Calculated properties

## InAu6Sb (space group Pmm2, No. 25)
r2SCAN meta-GGA results
volume: 19 Å³/atom

## Ca2Rb2CsCl7 (space group I4/mmm, No. 139)
r2SCAN+rVV10 results
volume: 32 Å³/atom

## cubic perovskite MoBaO3, -2% uniaxial strain parallel to [111]
HSE12s+SOC results
volume: 13 Å³/atom

## Pd4YCaGe2 (space group P-6m2, No. 187)
r2SCAN meta-GGA results
volume: 19 Å³/atom

## Ce2PO2 (space group P-3m1, No. 164)
r2SCAN meta-GGA results
volume: 18 Å³/atom

## AlB3As4 (space group R3m, No. 160)
DFT-LDA results
volume: 15 Å³/atom

## Nb6Si3S3Te2Se (space group P31m, No. 157)
rev-vdW-DF2 results
volume: 20 Å³/atom

## Ti20S21 (space group Pmm2)
r2SCAN+D3 results
volume: 15 Å³/atom

## Al2GeO5 (space group Pnnm, No. 58)
HSE06 hybrid DFT results
volume: 11 Å³/atom

## Sn3Se4 (space group Pbam, No. 55)
r2SCAN meta-GGA results
volume: 30 Å³/atom

## NaRbGe2O5 (space group P2_1/c, No. 14)
r2SCANh results
volume: 16 Å³/atom

## Zr2Pt2S7Se (space group Cm), at 4 GPa
MACE-MPA-0 (machine-learned potential) results
volume: 20 Å³/atom